Computed values

r²SCAN gives NaAl(AsO4)F (C2/c) a volume of the conventional unit cell of 353.6 Å³ and a number of atoms in the cell of 32. r²SCAN gives ScAg12 (Im-3, No. 204) a conventional cell volume of 470.1 Å³ and a number of atoms in the cell of 26. r²SCAN predicts that BaPt4In4 (P42/nmc, No. 137) has a cell volume V (Z = 2) of 410.4 Å³. PBEsol predicts that PdAu (R-3m, No. 166) has a unit cell volume (hexagonal axes) of 95.55 Å³ and a number of atoms in the cell of 6. HSE06 predicts that MgAu2Zn (Immm, No. 71) has a cell volume V (8 atoms) of 133.5 Å³. LDA predicts that PbCaTi2O6 (P4/mmm, No. 123) has a unit-cell volume of 114.1 Å³ and a number of atoms in the cell of 10. r²SCAN predicts that LiCdAlTe3 (Cm, No. 8) has a volume of the unit cell (12 atoms) of 380.2 Å³. r²SCAN predicts that Sr(N3)Cl (P21/m, No. 11) has a unit-cell volume (10 atoms) of 169.9 Å³. HSE06 gives TiIrSi2 (Pmc21, No. 26) a unit cell volume (Z = 2) of 111.7 Å³. r2SCAN+rVV10 gives mitrofanovite Pt3Te4 a unit cell volume (hexagonal axes) of 499.7 Å³ and a number of atoms in the cell of 21. r²SCAN gives TmAgSe2 (P212121, No. 19) a volume of the conventional unit cell (16 atoms) of 386.1 Å³. PBEsol gives YTi2Ir2 (I4/mmm, No. 139) a unit cell volume of 187.6 Å³ and a number of atoms in the cell of 10. PBE predicts that CdCu2 (I4/mmm, No. 139) has a unit cell volume (6 atoms) of 89.21 Å³. PET-OMAD-S (machine-learned potential) gives LuScP2O8 (I-4m2) a unit-cell volume of 264.0 Å³, a number of formula units Z of 2 and a volume per atom of 11.00 Å³. LDA predicts that NiPd (R-3m, No. 166) has a conventional cell volume (hexagonal axes) of 74.17 Å³, a number of atoms in the cell of 6 and a volume per atom of 12.36 Å³. CHGNet 0.3.0 (machine-learned potential) predicts that VSnO4 (I41md, No. 109) has a conventional cell volume of 276.6 Å³ and a number of formula units Z of 4.